Computed values

At the r²SCAN level, Co2V3O10 [P-1] shows a volume of 9.2 Å³/atom.

According to PW91, W [Im-3m] has a computed bandgap of 0.00 eV. In the lab, it shows a band gap of 0 eV (a metal, no gap).

According to r²SCAN, LiLa₂FeO₆ [R3̄] has a heat of formation of -2.78 eV atom⁻¹.

According to HSE06@PBE, ordered GaSe₀.₅S₀.₅ [P3m1] (+3% uniaxial strain along [1-100]) has a computed direct gap E_g,dir of 1.435 eV.